Compound	Space group	Case	Method	Result
cubic perovskite CaCoH3	-	-	r²SCAN	Néel transition temperature 470 K; mean-field transition temperature T_MF 729 K; Weiss temperature -1060 K; magnon bandwidth 239 meV; highest magnon speed 70 km s⁻¹
tetragonal Be2 Se1 Te1	I-42d, #122	mobile holes (h⁺)	HSE06 + spin-orbit coupling	Seebeck coefficient at 600 K and a carrier concentration of 1e+18 cm⁻³ 570 uV/K; Seebeck coefficient at 600 K and a carrier concentration of 1e+19 cm⁻³ 374 uV/K; Seebeck coefficient at 600 K and a carrier concentration of 1e+20 cm⁻³ 194 uV/K; Seebeck coefficient at 600 K and a carrier concentration of 1e+21 cm⁻³ 71 uV/K
SrCuSbS3	Pbam	-	r2SCAN shifted to the HSE06 gap	n_a(589 nm) 2.86; refractive index along the b axis at 589 nm 2.85; refractive index n in the crystallographic c direction at λ = 589 nm 2.84
monoclinic La2 Ni1 Rh1	P21/m, #11	-	r²SCAN	real part ε_1 of the complex permittivity for 633 nm light 0.11; absorptive part ε_2 of the complex permittivity for 633 nm light 28
TaI3Br	C2/m	-	HSE06+D3(BJ)	formation enthalpy -0.94 eV/atom
tetragonal Hg2 Se3 Te1 Zn2	P-4m2, #115	-	GGA-PBEsol	Voigt–Reuss–Hill shear modulus 16.93 GPa; isotropic Young's modulus in the Voigt–Reuss–Hill (VRH) scheme 46.03 GPa; C11 82.88 GPa; C12 33.49 GPa; C13 46.91 GPa; C33 69.93 GPa
ZrMnSi2	Immm	(100) surface	r²SCAN	work function Φ 4.10 eV
IrGe(001) on top of WO3(001)	-	-	r2SCAN+rVV10	shortest distance across the interface 2.03 Å; dipole potential step across the interface -1.81 eV